According to r²SCAN+rVV10 with HSE06 band edges, 1L-molybdenum sulfide selenide/1L-MoSSe has an Ec(MoSeS) - Ec(MoSSe) of -0.677 eV.

At the r2SCAN level, Dy2Hf2Mo7O28 [C2/c] (remark: 4f levels left out) shows an energy above the ground-state hull of 0.0 meV per atom, a mass density of 4.59 g/cm³ and a formation energy with SOC of -2.634 eV atom⁻¹.

At the PBEsol level, BaPtPd2 [C2/m] shows an electronic DOS in a window of about ±0.4 eV centered on the Fermi energy of 0.633 states/eV per atom.

At the PBE0 level, the (Al_Y + Hf_Y) complex in cubic yttrium sesquioxide shows an ε(+/2+) − Ev of 1.02 eV, an ε(0/+) − Ev of 5.43 eV and an ε(−/0) − Ev of 5.70 eV.

At the r2SCAN level, Rb2Na4P6O18·6H2O [P-1, #2] shows an average Bader volume of Rb of 27.6 Å^3, an average Bader volume of Na of 8.7 Å^3, an average Bader volume of H of 1.9 Å^3, an average Bader volume of P of 3.0 Å^3 and an average Bader volume of O of 17.9 Å^3.

According to PBEsol+DMFT, the point defect V_Co^{0} in CoMnPtZn [F-43m, #216] (periodic cell with 32 atoms) has a largest long-lived d-shell local moment in the paramagnetic state of 3.757 Bohr magnetons and a maximum short-time (τ = 0) d-shell moment of 3.876 Bohr magnetons.

At the r²SCAN + spin-orbit coupling level, conduction-band electrons in FeNbP [Pnma, #62] (remark: The undoped crystal's own electrons and holes change the coefficient by 10 μV/K or more up to 10²¹ per cm³ at 300 K, up to 10²¹ at 600 K and up to 10²¹ at 900 K, and the second set's often at heavier doping and lower temperature too. Those values, of which some even have their sign reversed, hang on the overlap, and on giving electrons and holes the same relaxation time. r2SCAN can close a real gap) shows a thermoelectric power (TEP) at 600 K with doping of 1e+18 per cubic centimetre of -3 μV/K, a thermoelectric power (TEP) at 600 K with doping of 1e+19 per cubic centimetre of -3 μV/K, a thermoelectric power (TEP) at 600 K with doping of 1e+20 per cubic centimetre of -3 μV/K and a thermoelectric power (TEP) at 600 K with doping of 1e+21 per cubic centimetre of -4 μV/K.

At the r2SCAN level, GaN2SnV4 [P-6m2, #187] shows a magnitude of the V spin magnetic moment with spin-orbit coupling of 1.06 Bohr magnetons.

At the r²SCAN with HSE06 band edges level, Cr3Ta/amorphous hafnium oxide (remark: a learned potential made the glass; doubtful) shows a barrier height ΦBp of 4.002 eV.

At the r2SCAN level, Mo3NiTi4 [Pmmm, #47] shows an average Bader volume of Ti of 10.4 Å^3, an average Bader volume of Mo of 20.6 Å^3 and an average Bader volume of Ni of 17.6 Å^3.

According to GW (G0W0 from r²SCAN), Ag3Cu3P2S8 [P1, #1] has a spectral weight of the quasiparticle peak at the VBM of 0.73 and a renormalisation factor Z at the conduction-band minimum of 0.78.

At the r2SCAN level, GeLaPt (001) [I41md, #109] (La-terminated, with Ge beneath) shows a vacuum work function of 2.53 eV.

At the r2SCAN level, AsC8La8Zn7 [Cm, #8] shows a B0 of 69 GPa.

According to r²SCAN+rVV10 with HSE06 band edges, germanium telluride (100) [Fm-3m]/neodymium disulfide (100) [P21/c] (remark: 4f levels left out) has an Ev(GeTe) - Ev(NdS2) of 1.10 eV and an Ec(GeTe) - Ec(NdS2) of 0.366 eV.

At the HSE06 + spin-orbit coupling level, positive charge carriers (holes) in orthorhombic lanthanum scandium oxide [Pnma, #62] shows a thermoelectric power (TEP) at 600 K with doping of 1e+18 per cubic centimetre of 793 μV/K, a thermoelectric power (TEP) at 600 K with doping of 1e+19 per cubic centimetre of 595 μV/K, a thermoelectric power (TEP) at 600 K with doping of 1e+20 per cubic centimetre of 398 μV/K and a thermoelectric power (TEP) at 600 K with doping of 1e+21 per cubic centimetre of 211 μV/K.

According to r²SCAN+rVV10, P213 PtAl(111) on Fm-3m Cu(111), fit 2 has a work per unit area to separate the interface into two free surfaces of 3.29 J/m², a minimum interfacial distance of 2.38 Å and a Φ(PtAl) − Φ(Cu) of -0.186 eV.